## orthorhombic KLuBeSe3 [Cmcm]
r2SCAN+rVV10 results
barycentre of the filled part of the Se 4p band referenced to the valence band edge Ev: -2.11 eV

## orthorhombic Na3Ca2YbBiSb2 [Amm2]
r2SCAN+rVV10 results
barycentre of the filled part of the Bi 6p band referenced to the valence band edge Ev: -2.37 eV
number of electrons in occupied 5s states per Sb atom: 1.6
barycentre of the filled part of the Sb 5s band referenced to the valence band edge Ev: -9.44 eV
number of electrons in occupied 5p states per Sb atom: 4.6
barycentre of the filled part of the Sb 5p band referenced to the valence band edge Ev: -2.53 eV

## trigonal Y2GeBr2 [P-3m1]
r2SCAN+rVV10 results
barycentre of the filled part of the Br 4p band referenced to the valence band edge Ev: -4.41 eV

## WSe6AtCl6 [P-1]
r2SCAN+rVV10 results
barycentre of the filled part of the Cl 3p band referenced to the valence band edge Ev: -3.53 eV

## Ag2TeS3 [Cc]
DFT (r2SCAN) results
barycentre of the filled part of the S 3p band referenced to the valence band edge Ev: -2.90 eV

## monoclinic AgGa5Te8 [C2]
r2SCAN+rVV10 results
barycentre of the filled part of the Te 5s band referenced to the valence band edge Ev: -11.27 eV
number of electrons in occupied 5p states per Te atom: 4.2
barycentre of the filled part of the Te 5p band referenced to the valence band edge Ev: -2.80 eV

## triclinic C20H28NiS6 [P-1]
r2SCAN+rVV10 results
barycentre of the filled part of the S 3p band referenced to the valence band edge Ev: -3.52 eV

## monoclinic BiMnCl6 [C2]
r2SCAN+U+rVV10 results
barycentre of the filled part of the Cl 3p band referenced to the valence band edge Ev: -2.17 eV

## triclinic SbSeS5 [P1]
r2SCAN+rVV10 results
barycentre of the filled part of the S 3p band referenced to the valence band edge Ev: -3.12 eV

## orthorhombic Tl2MgBrCl3 [Immm]
r2SCAN+rVV10 results
barycentre of the filled part of the Cl 3p band referenced to the valence band edge Ev: -1.80 eV

## monoclinic Tl2YUSe4 [P2/m]
r2SCAN+rVV10 results
barycentre of the filled part of the U 5f band referenced to the valence band edge Ev: -0.55 eV
number of electrons in occupied 4p states per Se atom: 4.6
barycentre of the filled part of the Se 4p band referenced to the valence band edge Ev: -3.63 eV

## monoclinic SnH2I2 [C2/m]
r2SCAN+rVV10 results
barycentre of the filled part of the I 5p band referenced to the valence band edge Ev: -2.03 eV

## monoclinic Ca2YAgTe4 [P2/m]
r2SCAN+rVV10 results
barycentre of the filled part of the Te 5p band referenced to the valence band edge Ev: -2.34 eV

## monoclinic ordered K1.5Li0.5TlI3 [C2/m]
r2SCAN+rVV10 results
barycentre of the filled part of the I 5p band referenced to the valence band edge Ev: -1.31 eV

## monoclinic Ag2TaV2Se6 [C2/m]
DFT (r2SCAN) results
barycentre of the filled part of the Se 4p band referenced to the valence band edge Ev: -3.39 eV

## monoclinic TlAgCo2Cl6 [C2/c]
r2SCAN+U+rVV10 results
barycentre of the filled part of the Co 3d band referenced to the valence band edge Ev: -3.75 eV
number of electrons in occupied 3p states per Cl atom: 5.6
barycentre of the filled part of the Cl 3p band referenced to the valence band edge Ev: -2.88 eV

## orthorhombic FrCuThTe3 [Cmcm]
r2SCAN+rVV10 results
barycentre of the filled part of the Te 5s band referenced to the valence band edge Ev: -10.54 eV
number of electrons in occupied 5p states per Te atom: 4.6
barycentre of the filled part of the Te 5p band referenced to the valence band edge Ev: -2.07 eV

## BaBiSe3 [P212121]
r2SCAN+rVV10 results
barycentre of the filled part of the Se 4p band referenced to the valence band edge Ev: -2.05 eV

## Pu2H2Br3Cl [P3m1]
r2SCAN+rVV10 results
barycentre of the filled part of the Br 4p band referenced to the valence band edge Ev: -3.48 eV
number of electrons in occupied 3p states per Cl atom: 5.3
barycentre of the filled part of the Cl 3p band referenced to the valence band edge Ev: -4.31 eV

## InSb-I
r2SCAN+rVV10 results
barycentre of the filled part of the Sb 5p band referenced to the valence band edge Ev: -2.54 eV

## tetragonal CsPbIBr2 [P4/mbm]
r2SCAN+rVV10 results
barycentre of the filled part of the I 5p band referenced to the valence band edge Ev: -1.91 eV
number of electrons in occupied 4p states per Br atom: 5.5
barycentre of the filled part of the Br 4p band referenced to the valence band edge Ev: -2.19 eV

## cubic Fr2CuInCl6 [Fm-3m]
r2SCAN+rVV10 results
barycentre of the filled part of the Cl 3p band referenced to the valence band edge Ev: -3.30 eV

## rhombohedral KTl2SbBr6 [R3]
r2SCAN+rVV10 results
barycentre of the filled part of the Sb 5s band referenced to the valence band edge Ev: -7.37 eV
number of electrons in occupied 5p states per Sb atom: 2.1
number of electrons in occupied 4p states per Br atom: 5.4
barycentre of the filled part of the Br 4p band referenced to the valence band edge Ev: -1.76 eV

## orthorhombic CsGaBr4 [Pnma]
r2SCAN+rVV10 results
barycentre of the filled part of the Br 4p band referenced to the valence band edge Ev: -1.09 eV

## AgInSnSe3 [Cmcm]
r2SCAN+rVV10 results
barycentre of the filled part of the Sn 5s band referenced to the valence band edge Ev: -6.31 eV
number of electrons in occupied 5p states per Sn atom: 1.9
number of electrons in occupied 4p states per Se atom: 4.6
barycentre of the filled part of the Se 4p band referenced to the valence band edge Ev: -2.80 eV

## monoclinic NaAlTeS [Cc]
r2SCAN+rVV10 results
barycentre of the filled part of the S 3p band referenced to the valence band edge Ev: -2.40 eV

## monoclinic K3AsBr6 [P21/c]
r2SCAN+rVV10 results
barycentre of the filled part of the Br 4p band referenced to the valence band edge Ev: -1.29 eV

## Ba2AmS6 [P42/nmc]
r2SCAN+rVV10 results
barycentre of the filled part of the S 3p band referenced to the valence band edge Ev: -2.64 eV

## orthorhombic CsTbCdSe3 [Cmcm]
r2SCAN+rVV10 results
barycentre of the filled part of the Se 4p band referenced to the valence band edge Ev: -1.63 eV

## trigonal KCaAcCl6 [P-31c]
r2SCAN+rVV10 results
barycentre of the filled part of the Cl 3p band referenced to the valence band edge Ev: -0.88 eV